Computed values

Compound & Space group & System & Theory & Remark & Result & expt. \\
\hline
monoclinic Sr$_{18}$NiTi$_8$O$_{36}$ & C2/m & - & r2SCAN meta-GGA & - & clamped-ion dielectric permittivity ε(∞) 4.81; lowest optical phonon frequency ω$_{opt}$(Γ) 84 cm^-1; highest Γ-point phonon frequency including LO–TO splitting 816 cm^-1; birefringence Δn at zero frequency 3.33; lowest IR-active phonon frequency 103 cm^-1 & - \\
zincblende silicon carbide & - & +1.5% (110) biaxial strain, out-of-plane dimension fixed & HSEsol & - & theoretical E$_g$^dir 5.491 eV & unstrained SiC (cubic, F-43m): smallest direct gap 6.0 eV (300 K) \\
tetragonal YFePt$_6$ & P4/mmm & - & r2SCAN meta-GGA & - & logarithmic volume derivative of the magnetic moment 0.51; bulk modulus 211 GPa & - \\
C12H8N4O9 & P-1 & - & r²SCAN+rVV10 & - & E above hull 484 meV per atom; atomization energy per atom 4.98 eV/atom; density ρ 1.81 g/cm3 & - \\
triclinic CuP$_4$S$_3$Br & P$\bar{1}$ & - & r²SCAN+rVV10 & - & hole effective mass at 4° from [110] 1.2 m₀; m* of holes at 19° from the a-axis 1.7 m₀ & - \\
orthorhombic UPdSi & Pnma & - & r2SCAN meta-GGA & - & free-carrier plasma frequency 0.93 eV; RMS Fermi velocity 0.97 ×10⁵ m/s; interconnect figure of merit ρλ 60.8 ×10⁻¹⁶ Ω m²; ω$_p$,min 0.84 eV; maximum plasma frequency 1.05 eV; resistivity–mean free path product along the best axis 49.5 ×10⁻¹⁶ Ω m² & - \\
orthorhombic Cd$_4$Te$_3$Se (001) & Pmm2 & terminated by a half-occupied layer of Cd over TeSe, from the bulk band edges & HSE06 hybrid DFT & - & surface EA 4.18 eV & - \\
P2$_1$2$_1$2$_1$ Ag$_2$GeO$_3$(001) covered by I4/mmm CaO$_2$(001) & - & - & r²SCAN+rVV10 with HSE06 band edges & - & hole barrier from CaO$_2$ into Ag$_2$GeO$_3$ -0.725 eV; electron barrier from Ag$_2$GeO$_3$ into CaO$_2$ 3.15 eV & - \\
monazite-type lanthanum vanadate & - & point defect $\mathrm{N_{O}}$, 4e site at (0.34, 0.61, 0.02), most favorable growth conditions for the defect & r²SCAN with HSE06 band edges & further charges may be stable & charge-state +3 formation energy (E$_F$ at the VB maximum) -2.97 eV; charge-state +2 formation energy (E$_F$ at the VB maximum) -1.09 eV; charge-state +1 formation energy (E$_F$ at the VB maximum) 0.60 eV; charge-state 0 formation energy (E$_F$ at the VB maximum) 2.90 eV; charge-state -1 formation energy (E$_F$ at the VB maximum) 4.89 eV & - \\
apatite calcium fluoride phosphate & - & T/K = 300 & r2SCAN meta-GGA & - & cutoff frequency for 50% of the phonon heat transport in 100 nm grains 73 cm^-1 & - \\
CdIn2SnAs4 & I-42m & - & r²SCAN+rVV10 & - & average linear thermal expansivity at T = 300 K 4.9 ×10⁻⁶ K⁻¹; average linear CTE (300–1000 K) 5.3 ×10⁻⁶ K⁻¹; coefficient of thermal expansion at 300 K in the full quasiharmonic approximation 5.1 ×10⁻⁶ K⁻¹; mode-averaged Grüneisen parameter ⟨γ⟩ at T = 300 K 0.61; thermal pressure coefficient γ$_V$ at 300 K 0.86 MPa/K; zero-point lattice expansion ΔV/V 0.30 % of volume & - \\
Lu4Al2O9 & P21/c & element: O, site: O4 & BSE on r²SCAN & - & redshift of the first oxygen K-edge peak from the conduction band onset by the Bethe-Salpeter equation -0.2 eV; X-ray linear dichroism (XLD) at the oxygen K edge 2.47 Mb & - \\
monoclinic Mg$_2$Pd$_3$Cu$_2$ & C2/m & - & r2SCAN meta-GGA & - & unscreened Drude plasma energy 6.53 eV; unscreened plasma energy (minimum over polarisation directions) 6.22 eV; quasi-static Q$_{LSPR}$ (−ε$_1$/ε$_2$) at 633 nm 0.57; solar absorptivity of the opaque material 30 %; T$_{vis}$ of a 10 nm film 34 %; width of the hyperbolic frequency range 0.00 eV & - \\
trigonal SrRuTeO$_6$ & P312 & P = 20 GPa & DFT (PBEsol) & - & largest single-site spin moment (m$_{max}$) 1.178 μB & - \\
CuRh2O6 & Pnnm & - & r²SCAN+U+rVV10 & - & shear modulus G 90 GPa; Young modulus 233 GPa & - \\
Ba2SiS4 & P21/m & - & rev-vdW-DF2 & - & theoretical band gap E$_g$ 3.09 eV & - \\
tetragonal Ti$_2$AlSb$_3$ & P$\bar{4}$m2 & - & r2SCAN meta-GGA & - & formation enthalpy -0.41 eV/atom & - \\
orthorhombic Pt$_2$NiAl & Cmmm & - & r2SCAN meta-GGA & - & electronic density of states at the Fermi level N(E$_F$) 0.56 per eV per atom & - \\
LuB2C & Pbam & - & r2SCAN meta-GGA & - & shear modulus G 161 GPa; Young modulus 378 GPa; Poisson coefficient 0.18; density ρ 8.59 g/cm3; bulk modulus 186 GPa; universal anisotropic index 0.38 & - \\
NiAu3Sn6 & P21/c & - & r2SCAN meta-GGA & - & ρλ along the worst axis 21.3 ×10⁻¹⁶ Ω m² & - \\
tetragonal PuRh$_2$Au & P4/mmm & - & r2SCAN meta-GGA & - & magnetisation μ$_{0M}$ 0.65 T; spin polarization at E$_F$ 60 % & - \\
tetragonal TiSn$_2$O$_6$ & P4$_2$/mnm & - & r²SCANh & - & static relative permittivity 22.2 & - \\
VPd6Cu5 & Cmmm & (010) surface, 17.5 Å film & optPBE-vdW & doubtful: it includes the strain energy of another functional's geometry & γ$_{surf}$ 1.52 J m⁻² & - \\
tetragonal V$_2$CuAl & P4/mmm & - & r2SCAN meta-GGA & - & unscreened Drude plasma energy 3.50 eV; unscreened plasma energy (minimum over polarisation directions) 2.96 eV; lowest plasmon frequency 17.20 eV; solar absorptivity of the opaque material 47 %; T$_{vis}$ of a 10 nm film 16 %; width of the hyperbolic frequency range 0.00 eV & - \\
Al6O & P3m1 & - & r²SCAN+rVV10 & - & shear modulus G 55 GPa; Young modulus 140 GPa & - \\
InGa5As4 & R3m & - & HSE06 + spin-orbit coupling & - & undoped conductivity σ along lattice vector a divided by scattering time τ at 300 K 300 ×10¹⁸ per Ω m s; undoped conductivity σ along lattice vector a divided by scattering time τ at 600 K 300 ×10¹⁸ per Ω m s; undoped conductivity σ along lattice vector a divided by scattering time τ at 900 K 300 ×10¹⁸ per Ω m s; intrinsic c-axis conductivity per unit relaxation time (σ$_c$/τ) at T = 300 K 11 ×10¹⁸ per Ω m s; intrinsic c-axis conductivity per unit relaxation time (σ$_c$/τ) at T = 600 K 12 ×10¹⁸ per Ω m s; intrinsic c-axis conductivity per unit relaxation time (σ$_c$/τ) at T = 900 K 13 ×10¹⁸ per Ω m s & - \\
triclinic C$_{16}$H$_{12}$Cl$_2$CuN$_2$O$_6$ & P$\bar{1}$ & - & r²SCAN+rVV10 & - & E above hull 440 meV per atom; atomization energy per atom 4.89 eV/atom; density ρ 1.94 g/cm3 & - \\
ZrZnIn & P63/mmc & - & r2SCAN meta-GGA & - & Zr 4d partial density of states at the Fermi level per eV per Zr atom 0.78; Zn 3d partial density of states at the Fermi level per eV per Zn atom 0.011; In 5s partial density of states at the Fermi level per eV per In atom 0.008; In 5p partial density of states at the Fermi level per eV per In atom 0.092 & - \\
cubic Na$_6$HgCl$_8$ & Fm$\bar{3}$m & - & r2SCAN meta-GGA & - & bulk/shear modulus ratio 1.70; v$_l$ 3.73 km s⁻¹; transverse sound velocity 2.14 km s⁻¹; mean sound velocity v$_m$ 2.38 km s⁻¹; Debye temperature θ$_D$ 247 K; minimal lattice thermal conductivity (k$_{min}$) 0.54 W m-1 K-1 & - \\
NbV2Se6 & C2/m & - & r²SCAN + spin-orbit coupling & - & spin magnetization 0.17 T & - \\
MnAu2Ga & Fm-3m & +2.4% uniaxial strain along [110], other dimensions held & DFT (PBEsol) & - & electronic DOS in a window of about ±0.2 eV centered on the Fermi energy 0.415 states/eV per atom; mean magnitude of the group velocity on the Fermi surface 7.796 10⁵ m/s; spin polarisation near the Fermi level -19.75 %; largest single-site spin moment (m$_{max}$) 3.895 μB; axial stress under uniaxial loading (tensile positive) 3.962 GPa & - \\
orthorhombic potassium aurate & Pmmm & - & r2SCAN meta-GGA & - & mean net atomic charge of K from Bader analysis 0.86 e; mean net atomic charge of Au from Bader analysis 1.08 e; mean net atomic charge of O from Bader analysis -0.97 e & - \\